{"formula": "GaPt5Ni2Y2", "sg": "P4/mbm, No. 127", "xc": "DFT (r2SCAN)", "Ni spin moment magnitude (with SOC) [Bohr magnetons]": 0.24, "total spin moment (SOC included) [μB per formula unit]": 0.57}
{"formula": "Rb3Ba2PaO6", "sg": "C2/m", "xc": "DFT (r2SCAN)", "rubidium 4p occupation number per atom": 6.0, "centroid of the occupied Rb 4p PDOS (E_VBM = 0) [eV]": -10.28, "barium 5p occupation number per atom": 5.9, "centroid of the occupied Ba 5p PDOS (E_VBM = 0) [eV]": -10.77, "protactinium 6d occupation number per atom": 1.8, "centroid of the occupied Pa 6d PDOS (E_VBM = 0) [eV]": -2.04}
{"formula": "CaRbSb", "sg": "P4/nmm, No. 129", "xc": "r2SCAN with spin–orbit coupling", "magnitude of the valence-band spin splitting [meV]": 0.00, "valence-band spin-splitting coefficient α [eV Å]": 0.00, "spin splitting of the conduction band [meV]": 0.00, "SOC-induced spin-splitting parameter α (conduction band) [eV Å]": 0.00}
{"formula": "PuAgCl6", "sg": "R-3, No. 148", "xc": "r2SCAN+rVV10", "spontaneous magnetization [T]": 0.17}